Simulation summary

compound  space group  method  result
Li₂Mn(SO₄)₂·2H₂O  P2₁/c  r2SCAN+U+rVV10  Bader partial charge averaged over Li sites 0.91 e; Bader partial charge averaged over Mn sites 1.62 e; Bader partial charge averaged over H sites 0.65 e; Bader partial charge averaged over S sites 4.08 e; Bader partial charge averaged over O sites -1.42 e
PuCd₂Cs₃Br₉  P3̄m1  r2SCAN+U  Bader partial charge averaged over Cs sites 0.88 e; Bader partial charge averaged over Cd sites 0.99 e; Bader partial charge averaged over Pu sites 1.71 e; Bader partial charge averaged over Br sites -0.71 e
Zn₄CuPt₃La₂  P4̄m2  r2SCAN meta-GGA  Bader partial charge averaged over La sites 1.65 e; Bader partial charge averaged over Pt sites -1.33 e; Bader partial charge averaged over Cu sites -0.17 e; Bader partial charge averaged over Zn sites 0.22 e
GaMg  P4/mmm  r2SCAN meta-GGA  Bader partial charge averaged over Mg sites 1.52 e; Bader partial charge averaged over Ga sites -1.52 e
Ga₉Ir₂  P2₁/c  r2SCAN meta-GGA  Bader partial charge averaged over Ir sites -1.38 e; Bader partial charge averaged over Ga sites 0.31 e
La3TiN4  Pmn21  r2SCAN meta-GGA  Bader partial charge averaged over La sites 1.69 e; Bader partial charge averaged over Ti sites 1.94 e; Bader partial charge averaged over N sites -1.75 e
Zr4BiSb  I4mm  r2SCAN meta-GGA  Bader partial charge averaged over Zr sites 0.89 e; Bader partial charge averaged over Bi sites -1.71 e; Bader partial charge averaged over Sb sites -1.84 e
Cu₄Pt₇  P1  r2SCAN meta-GGA  Bader partial charge averaged over Pt sites -0.22 e; Bader partial charge averaged over Cu sites 0.39 e